Ni2Ti3 (No. 164) by PBE -> computed bandgap energy 0.0 eV
CoMnFeO4 (P4122) by r²SCAN+U -> crystal density 5.22 g cm⁻³, energy above the lowest-energy combination of other phases 20 meV/atom
Al3Ga2P3As2 (No. 160), (11-20) surface plane, t_film = 4.0 Å by PBE -> average nearest-neighbor distance 2.342 angstrom, film thickness measured between the outermost atomic centers 2.636 angstrom, smallest interatomic separation 2.298 angstrom
Th2PON (No. 38) by HSE06 -> ΔH_f -2.4 eV atom⁻¹
Be2SiGeAs4 (No. 82), silicon-site gallium, site fraction 1/5 by PBE -> unit cell dimension a 5.416 angstrom, cell parameter along the c axis 10.86 angstrom, avg. dopant–NN distance (4 neighbors) 2.459 angstrom, volumetric strain based on volume per atom 0.363 %
sodium dichromate (No. 5) by PBE -> computed bandgap energy 2.6 eV
Rb2CoVCl6 (Pnnm) by r²SCAN -> magnetic moment 0.0 μ_B/atom
SnGaNb6 (No. 200) by WC -> density of electronic states g(E) within roughly 0.4 eV on either side of the Fermi level 1.187 states/eV per atom
CSi7 (No. 156) by PET-OMat-S (machine-learned potential) -> ΔH_f 0.2 eV atom⁻¹
MnBO3 (No. 15) by PET-OMat, quasi-harmonic to first order (on a structure that the potential relaxed and DFT didn't) -> orientationally averaged coefficient of linear thermal expansion α at 300 K from a machine-learned interatomic potential 8.2 10⁻⁶/K, mean α_L (ML potential, 300–1000 K) 9.7 10⁻⁶/K, average Grüneisen parameter at 300 K from a machine-learning potential 1.07
Cd2Nb3Li9 (No. 123) by PBEsol -> modulus of elasticity in shear 17 GPa, elastic modulus (E) 44 GPa
BAs with 10% BP, doped with 10^19.78 cm⁻³ Be, grown at 900 °C with anion share 0.25 and 10^−3 bar of hydrogen, annealed at 575 °C by HSE (25% exact exchange, 33% in cubic BN) defect energies in mass action -> log₁₀ of the hole density in cm⁻³ 19.78, log₁₀(solubility/cm⁻³) 19.00, supersaturation expressed as a chemical potential difference 0.375 eV
Pt2C2O2Cl3 (Cm) by r²SCAN+D4 -> crystal density 5.16 g cm⁻³, energy above the lowest-energy combination of other phases 125 meV/atom
Cd(OH)Br (R3m) by r²SCAN+rVV10 -> average volume per atom 16 Å3/atom
niobium dioxide (No. 14), spin-restricted by r²SCAN+rVV10 -> crystal density 6.47 g cm⁻³, energy of cohesion 6.95 eV atom⁻¹, density of states at the Fermi level 0.218 per eV per atom [observed: NbO2 (I41/a): density 5.9 g/cm³ (single crystal, 293 K); NbO2 (tetragonal, I41/a): cohesive energy 6.9272 eV per atom (0 K)]
Ni2ScRuO6 (R3), start: HSE06 by DFT (HSE06) -> E_g (HSE06 starting point for G₀W₀) 2.22 eV
NiHfSi (No. 216) by PBEsol -> effective mass of electrons 0.60 m0
RhS2 (P42/mnm) by PBE -> min. optical phonon freq. at Γ (imag. as negative) -142.6 1/cm
KOsO2F2 (I4/mcm) by a test of r²SCAN+rVV10's magnetic order (no splitting calculated) -> HSE06-calculated average altermagnetic (AM) splitting of opposite-spin bands 0.000 eV
Ag3Cd2 (P-3m1) by r²SCAN -> crystal density 9.75 g cm⁻³, energy of cohesion 2.16 eV atom⁻¹, density of states at the Fermi level 0.307 per eV per atom
AlGaN2 (No. 156), (0001) biaxial strain, ε = -2.4% by optB88-vdW -> average volume per atom 11 Å3/atom
yttrium amide (No. 173) by r²SCAN+D3 -> average volume per atom 11 Å3/atom
boron nitride (No. 187), sheet, 1L nanosheet by rev-vdW-DF2 -> energy of cleavage 0.3 J/m2
Sn2O (No. 164) by r²SCAN -> density of electronic states g(E) within roughly 0.2 eV on either side of the Fermi level 0.373 states/eV per atom, mean carrier speed at the Fermi energy 10.17 10⁵ m/s, directionally averaged bare plasma frequency 7.815 eV, free-carrier plasma energy in the ab plane 8.930 eV, Drude plasma energy ħω_p along the c axis 4.874 eV, direction-averaged ρλ 9.562 10⁻¹⁶ Ω m²
face-centered cubic gold by LDA -> B_0 191 GPa [observed: bulk modulus 167 GPa]
LuAgSe2 (P212121), temperature: 300, bands: hse06, carriers: electrons, doping: 19 by r²SCAN's bands fitted to HSE06's (with spin-orbit coupling) -> E_g used (HSE06+SOC) 2.01 eV
half-Heusler TiCoSb (F-43m) by PET-OMAD-S (machine-learned potential) -> B_0 151 GPa
VCrF4 (No. 14) by r²SCAN+U -> crystal density 3.92 g cm⁻³, energy above the lowest-energy combination of other phases 15 meV/atom
AgSc4C2I (No. 187) by r²SCAN+rVV10 (remark: the magnetic order is undecided) -> magnetic moment 0.1 μ_B/atom
AlGaO3 (R3c), +1.2% biaxial strain in the (0001) plane by r²SCAN -> ε(0) 13
Cs3As2Cl9 (No. 164) by r²SCAN+rVV10 -> main component V_zz of the arsenic EFG tensor -4.44 10²¹ V/m², EFG asymmetry parameter η at As 0.00, nuclear quadrupole resonance frequency of arsenic-75 16.7 MHz, C_Q(⁷⁵As) 33.4 MHz
MoHfN2 (No. 187) by r²SCAN -> density of electronic states g(E) within roughly 0.2 eV on either side of the Fermi level 0.546 states/eV per atom, mean carrier speed at the Fermi energy 2.583 10⁵ m/s, arithmetic mean of the Voigt and Reuss shear moduli 138.8 GPa, VRH-averaged elastic modulus E 361.4 GPa, C11 499.5 GPa, C12 197.6 GPa